Simulation summary

Compound, Space group, Functional, Result
Ir₂Li₃H₉, P6₃/mmc, r²SCAN, hull distance 31 meV atom⁻¹; cohesive energy per atom 3.21 eV per atom; calculated density 5.71 g/cc; formation energy with SOC -0.349 eV per atom
MgCsAsCl₆, P312, r2SCAN+rVV10, hull distance 75 meV atom⁻¹; cohesive energy per atom 3.14 eV per atom; calculated density 2.63 g/cc